{"compound": "Rb2TlZrOF5", "space_group": "I4mm, tetragonal", "method": "r2SCAN meta-GGA", "average QTAIM charge of Rb [e]": 0.91, "average QTAIM charge of Tl [e]": 0.85, "average QTAIM charge of Zr [e]": 2.73, "average QTAIM charge of O [e]": -1.30, "average QTAIM charge of F [e]": -0.82}
{"compound": "GaAl3SbAs3", "space_group": "Pmm2", "method": "PET-MAD-S 1.6 (machine-learned potential)", "isotropic shear modulus μ (Hill approximation) [GPa]": 36.78, "Young's modulus (Voigt–Reuss–Hill average) [GPa]": 92.21, "maximum zone-centre phonon frequency ω_max of the modelled cell [1/cm]": 367.4, "ΔE_mix vs. Pmm2 GaAl3As4 and Pmm2 GaAl3Sb4 [meV atom⁻¹]": 11.73, "Hill-averaged Poisson ratio": 0.254, "empirically estimated Vickers hardness [GPa]": 5.553}